formula; symmetry; case; method; remark; result
amorphous Al0.8Ta0.2O1.7/4H-SiC gate stack; -; -; r2SCAN with hybrid band edges; "a learned potential made the glass; this method failed a lab check: barrier for electrons"; electron barrier 1.277 eV
AlBiSrBaO6; I-4; -; DFT-r2SCAN; -; magnetic moment 0.00 μB per atom
NaLi3MnN3; R-3; -; DFT-r2SCAN; -; states at the Fermi level 0.32 per eV per atom
AgPt3Ni2; P-3m1; -; DFT-r2SCAN; -; "absorption of a small sphere in water (400 to 700 nm) 17 μm²/μm³; absorption of a small sphere in water (700 to 1350 nm) 3.2 μm²/μm³"
AlN (aluminum nitride); R3m; -; DFT-r2SCAN; -; "switching barrier upper bound 335 meV/atom; polar well depth upper bound 153 meV/atom; ideal switching field upper bound 147 MV/cm; non-polar reference's energy above the crystal 153 meV/atom"
Au3SbS3; R3c; Cl on S's site, in the growth that favours it most; r2SCAN with HSE06 band edges; -; formation energy with Fermi level in mid gap 1.35 eV
BiCeOS2; P4/nmm; -; r2SCAN+rVV10; -; "plasma frequency 2.76 eV; rms Fermi velocity 2.79 ×10⁵ m/s; resistivity times mean free path 35.2 ×10⁻¹⁶ Ω m²; lowest plasma frequency 0.26 eV; highest plasma frequency 3.37 eV; resistivity times mean free path along best axis 23.8 ×10⁻¹⁶ Ω m²"
WRu3O8; Immm; -; HSE12; doubtful; calculated band gap 0.93 eV
AlPdCaSi2 (100); I-4m2; 8.1 Å film; DFT (LDA); -; work function 4.18 eV
Ru3Sr4O12; Pmn2_1; -; DFT-r2SCAN; -; "depth of absorption at 30.4 nm by TDDFT 15.0 nm; depth of absorption at 58.4 nm by TDDFT 8.6 nm; reflectance at 30.4 nm by TDDFT 2.01 %; reflectance at 58.4 nm by TDDFT 6.4 %"
BiLa3O6; R-3; -; DFT-HSE06; -; calculated least direct gap 3.97 eV
RbKPdBr4; Pmmm; -; DFT (LDA); -; calculated smallest direct gap 1.063 eV